crystal; functional; remark; result
solid solution of 1% Si in Ge grown at 750 °C and containing 10^20.48 Ga dopant atoms per cm³; HSE (25% exact exchange in Si, 33% in Ge); -; EA − EV 0.0102 eV
Cu₂O with K impurities at 10^15.1 cm⁻³, grown at 700 °C under conditions corresponding to 0 on a scale from anion-poor (0) to anion-rich (1); VASP (PBEsol); -; "EA − EV 0.145 eV; log10 of the compensating charge density in cm⁻³ 14.77"
CuGaS₂:Zn ([Zn] = 10^16.5 cm⁻³, growth temperature 925 °C, anion share 1, Cu share 1); our DFT code (r²SCAN); -; "EA − EV 0.0851 eV; dopant supersaturation -1.19 eV"
lithium-doped CuAlO₂ with a dopant concentration of 10^16 cm⁻³, grown at 1100 °C and a hydrogen partial pressure of 10^0 bar with anion and copper shares of 0.7 and 0 respectively; VASP (PBEsol); hydrogen from H2 or its compound with the anion, whichever gives it the lower chemical potential; "EA − EV 0.541 eV; log10 concentration at the solubility limit (at./cm³) 20.50; dopant supersaturation -1.29 eV"
GaN with Mg impurities at 10^17.7 cm⁻³, grown at 700 °C under conditions corresponding to 1 on a scale from anion-poor (0) to anion-rich (1); VASP (PBEsol with hybrid band edges); -; EA − EV 0.529 eV
4H-SiC, doped with 10^16.1 cm⁻³ Mg, grown at 1600 °C with anion share 1 and 10^0 bar of hydrogen; VASP (PBEsol); hydrogen from H2 or its compound with the anion, whichever gives it the lower chemical potential; "EA − EV 0.303 eV; log10 concentration at the solubility limit (at./cm³) 15.35; dopant supersaturation 0.280 eV"
lithium-doped ZnO with a dopant concentration of 10^15 cm⁻³, grown at 700 °C with anion share 0.8 and a hydrogen partial pressure of 10^0 bar; VASP (PBEsol); hydrogen from H2 or its compound with the anion, whichever gives it the lower chemical potential; EA − EV 0.234 eV
crystal of GeO₂ with aluminum doping of 10^18 per cm³, thermally annealed at 700 °C following 700 °C growth at anion share 1 under hydrogen at 10^0 bar; VASP (PBEsol); hydrogen from H2 or its compound with the anion, whichever gives it the lower chemical potential; EA − EV 0.112 eV
4H-SiC crystal grown at 2000 °C (anion share 1) with Al incorporated at 10^19.85 cm⁻³; HSE06 with charged-cell correction; -; EA − EV 0.213 eV
AlN with 4% GaN, doped with 10^16 cm⁻³ Mg, grown at 1150 °C with anion share 1; HSE (33% exact exchange); -; EA − EV 0.891 eV
GaSb, doped with 10^20.56 cm⁻³ Zn, grown at 700 °C with anion share 0.6 and 10^−3 bar of hydrogen, annealed at 350 °C; HSE (33% exact exchange) with PBEsol spin-orbit shift; -; EA − EV 0.0106 eV
ZnTe:As,S ([As] = 10^19.42 cm⁻³, [S] = 10^20.7 cm⁻³) grown at 1000 °C with anion share 0.37; HSE (33% exact exchange) with PBEsol spin-orbit shift; -; EA − EV 0.0481 eV
boron-doped silicon with a dopant concentration of 10^19.8 cm⁻³, grown at 1000 °C under a hydrogen partial pressure of 10^−2 bar and subsequently annealed at 375 °C; HSE (25% exact exchange in Si, 33% in Ge); -; EA − EV 0.0283 eV
ZnTe with P impurities at 10^17.65 cm⁻³, grown at 450 °C under conditions corresponding to 0.31 on a scale from anion-poor (0) to anion-rich (1); HSE (33% exact exchange) with Kumagai-Oba correction; -; EA − EV 0.0447 eV
cubic BN crystal with 10^17.1 beryllium atoms per cubic centimeter, grown at a temperature of 1000 °C and an anion share of 0.1; VASP (PBEsol with hybrid band edges); -; EA − EV 0.378 eV
SnO₂ with Al impurities at 10^17 cm⁻³, grown at 1100 °C under conditions corresponding to 1 on a scale from anion-poor (0) to anion-rich (1); HSE (33% exact exchange) with charged-cell correction; -; EA − EV 1.19 eV